Computed values

compound, symmetry, theory, result
CaMgScIn, F-43m, optB88-vdW, cell volume V (Z = 4) 402.4 Å³
AgHg₂InS₄, Cm, PET-MAD-S 1.6+D3(BJ) (machine-learned potential), cell volume V (16 atoms) 399.5 Å³
ScV₃O₉, C2/c, r²SCAN, cell volume V 855.4 Å³; number of formula units Z 4; volume per atom 16.45 Å³
Al2GeS, I-42d, HSE, cell volume V 351.6 Å³; number of atoms in the cell 16; volume per atom 21.97 Å³